Computed values

Compound; Symmetry; Method; Remark; Result
tetragonal NaLiTl2S4; #119; r²SCAN; -; total spin moment 0.00 μB per formula unit
AgNpO4; P21/c; r²SCAN; -; total spin moment per formula unit 0.00 μB
La3AsS6; Cmc21; r²SCAN+rVV10; -; net moment 0.00 μB per formula unit
monoclinic KLiUSe3; #11; r²SCAN+rVV10; -; total spin moment 2.00 μB/formula unit
tetragonal SrWS4; #121; r²SCAN+rVV10; -; magnetic moment 0.00 μB per formula unit
LuTaO4; P21; r²SCAN; -; total magnetic moment per formula unit 0.00 μB
SnWO3; P21/c; r²SCAN+rVV10; -; net moment per formula unit 0.00 μB
tetragonal Fe2PdAlC; #123; r²SCAN; another spin order may be lower; net magnetic moment 4.28 μB/formula unit
orthorhombic Ba2Ir2Pt2B; #44; r²SCAN; -; net moment 0.00 μB per formula unit
KMg4N3; P4/mmm; r²SCAN; -; magnetic moment per formula unit 0.00 μB
SrAs2P; C2/m; r²SCAN+rVV10; -; magnetic moment per formula unit 0.00 μB
hexagonal V2ReC; #194; r²SCAN; -; net magnetic moment 0.00 μB/formula unit